First-principles data

formula, symmetry, method, result
HfSiW, Pnma, r²SCAN, α²F-weighted log-average phonon energy from r2SCAN 18.4 meV; twice the first moment of the Eliashberg function α²F(ω) in r2SCAN 172 meV²
ErGa6, P4/nbm, r²SCAN, "α²F-weighted log-average phonon energy from r2SCAN 8.2 meV; λL (clean limit, r2SCAN) 51 nm; r2SCAN superconducting coherence length in the clean limit 1140 nm; Fermi-surface variation of the superconducting energy gap Δ calculated with r2SCAN 153 %; twice the first moment of the Eliashberg function α²F(ω) in r2SCAN 70 meV²; depairing current density Jd of the defect-free crystal 3 MA/cm²"